r²SCAN run on orthorhombic Al₅Cu₅Sr₂ (space group Cmmm, No. 65) finished: density = 4.96 g/cm³, energy above competing phases = 55 meV/atom, cohesive energy = 3.69 eV/atom, states at Fermi level = 0.42 per eV per atom
GGA-PBEsol run on Fe3Co2Ir2Cu (space group P4/mmm), 2 + 2 superlattice finished: density = 12.80 g/cm³, mean distance to the nearest neighbour = 2.463 Å, lattice constant a = 4.040 Å, lattice constant c = 11.66 Å, mean distance from Ir to its 12 nearest neighbours = 2.662 Å, mean distance from Co to its 12 nearest neighbours = 2.558 Å
r2SCAN+rVV10 run on monoclinic BiPb₂Te₂Se₂ (space group C2/m, No. 12) finished: density = 7.73 g/cm³, energy above competing phases = 105 meV/atom, cohesive energy = 3.11 eV/atom, states at Fermi level = 0.28 per eV per atom
r²SCAN run on MgBeS2 (space group I-42d) finished: density = 2.23 g/cm³, energy above competing phases = 63 meV/atom, cohesive energy = 4.24 eV/atom
r²SCAN run on orthorhombic InCdSiO₄F (space group P2₁2₁2₁, No. 19), spin-restricted finished: density = 5.69 g/cm³, cohesive energy = 4.81 eV/atom
r²SCAN run on tetragonal PtNi₃Zr₂Si₄ (space group P4̄m2, No. 115) finished: density = 7.84 g/cm³
r2SCAN+rVV10 run on amorphous Ge41Sb27S25Te7 (remark: a learned potential made the glass) finished: density = 4.873 g/cm³, Young's modulus = 37.660 GPa, mean coordination = 3.133, mean bond length = 2.557 Å, formation energy = -0.005 eV/atom
r2SCAN+rVV10 run on monoclinic SnPtIrSiSb (space group P2₁, No. 4) finished: density = 11.24 g/cm³, energy above competing phases = 112 meV/atom, cohesive energy = 5.43 eV/atom, states at Fermi level = 0.08 per eV per atom
r2SCAN+rVV10 run on tetragonal ordered In₀.₇₅Al₀.₂₅Bi (space group P4̄2m, No. 111) finished: density = 8.31 g/cm³, energy above competing phases = 51 meV/atom, cohesive energy = 2.71 eV/atom, states at Fermi level = 0.23 per eV per atom
r²SCAN run on GaAlO3 (space group R3c) finished: density = 5.32 g/cm³, energy above competing phases = 15 meV/atom, cohesive energy = 5.67 eV/atom
r²SCAN run on monoclinic GaAgLi₃ (space group P2₁/m, No. 11) finished: density = 4.21 g/cm³, energy above competing phases = 8 meV/atom, cohesive energy = 2.34 eV/atom, states at Fermi level = 0.24 per eV per atom
r²SCAN run on cubic Co₄YCa (space group F4̄3m, No. 216) finished: density = 6.52 g/cm³, energy above competing phases = 141 meV/atom, cohesive energy = 4.14 eV/atom, states at Fermi level = 1.23 per eV per atom
r²SCAN run on CsBrF6 (space group R-3) finished: density = 3.78 g/cm³, energy above competing phases = -68 meV/atom, cohesive energy = 2.50 eV/atom
r2SCAN+rVV10 run on a-Al₀.₄₃Na₀.₂₉Si₀.₂₈O₁.₃₅ (remark: a learned potential made the glass) finished: density = 2.53 g/cm³
r2SCAN+rVV10 run on orthorhombic Hg₂CaSe₂S (space group Cmc2₁, No. 36) finished: density = 7.02 g/cm³, energy above competing phases = 149 meV/atom, cohesive energy = 2.88 eV/atom
r²SCAN run on TcMn4Os5 (space group P4/mmm) finished: density = 15.53 g/cm³, cohesive energy = 6.00 eV/atom, states at Fermi level = 0.85 per eV per atom